First-principles data

formula	symmetry	theory	result
Zr₃Ti₃Ge₂P	P6̄2m, No. 189	PBEsol+DMFT	electronic heat capacity coefficient γ 6.831 mJ/(mol K²)
Pd2Au3In2	C2/m	r²SCAN	energy above hull 38 meV/atom; cohesive energy 3.64 eV/atom; states at Fermi level 0.28 per eV per atom; unenhanced Sommerfeld coefficient 4.69 mJ/(mol K²); density 13.9 g/cm³; formation energy with spin-orbit coupling -0.318 eV/atom
Y2Pd9Ag	P4/mmm	r²SCAN	energy above hull 20 meV/atom; cohesive energy 4.58 eV/atom; states at Fermi level 0.80 per eV per atom; unenhanced Sommerfeld coefficient 22.6 mJ/(mol K²); density 10.34 g/cm³
FeRu₆P₄	P6̄m2, No. 187	r²SCAN	energy above hull 64 meV/atom; cohesive energy 5.53 eV/atom; states at Fermi level 0.36 per eV per atom; unenhanced Sommerfeld coefficient 9.2 mJ/(mol K²); density 8.86 g/cm³